Simulation summary

SOGGA11 predicts that SnPb3SSe3 (Pmm2) has a formation energy of -0.45 eV/atom.
Meep, on r2SCAN predicts that BiLa₆Se₇ (R3) has a contrast of the mask's dense lines of 94.4 % and a mask's difference in best focus between two pitches of 7.6 nm.
HSE06 gives Ca₂N₅TaW (Cmc2₁) an electronic permittivity of 6.42, a refractive index of 2.53, a birefringence of 0.484, a reflectance below the gap of 0.188 and an electronic polarisability of 18.5 Å³ per formula unit.
r2SCAN predicts that Co₈RuS₈ (Fm-3m) has a vibrational free energy (50 K) of 52 meV/atom, a vibrational free energy (100 K) of 50 meV/atom, a vibrational free energy (200 K) of 41 meV/atom, a vibrational free energy (298 K) of 23 meV/atom, a vibrational free energy (600 K) of -73 meV/atom and a vibrational free energy (1000 K) of -257 meV/atom.
r2SCAN+rVV10 gives a random alloy of Cd₀.₃₇₁Zn₀.₆₂₉Se (F-43m) a mixing energy of 11.1 meV/atom, an interaction parameter of 0.095 eV per shared site, a density of 5.49 g/cm³ and a volume above Vegard's law of -0.3 %.
MACE-MPA-0 (machine-learned potential) gives Pt4Se5STe2 (P1) (remark: doubtful: it includes the strain energy of another functional's geometry) a formation energy of -0.35 eV/atom.
r2SCAN gives CoNiSi (Pnma) a theoretical band gap of 0.00 eV.
r2SCAN+rVV10 with HSE06 band edges gives the MgO(100) [Fm-3m]/LaOBr(001) [P4/nmm] heterointerface, coincidence cell 2 a valence offset (film less substrate) of 1.45 eV and a conduction offset (film less substrate) of 3.11 eV.
r2SCAN gives 3R-calcium disilicide (R-3m) a thermal pressure at 300 K (a) of 1.6 MPa/K, a thermal pressure at 300 K (b) of 1.6 MPa/K and a thermal pressure at 300 K (c) of 2.0 MPa/K.
r2SCAN+rVV10 predicts that Be₂Te₃Zn (Imm2) has a volume of 24.2 Å³/atom.
r2SCAN+U predicts that MgO₆W₂ (Pbcn) has a shear modulus of 82 GPa and a Young's modulus of 213 GPa.
r2SCAN predicts that Ge₂S₃Sc₆Sn (C2/m) has a unscreened plasma energy of free electrons of 2.54 eV, a least unscreened plasma energy over polarisations of 2.08 eV, a lowest plasmon of 17.46 eV, a sunlight absorbed by an opaque piece of 54 %, a daylight through a 10 nm film of 32 % and a width of hyperbolic range of 0.00 eV.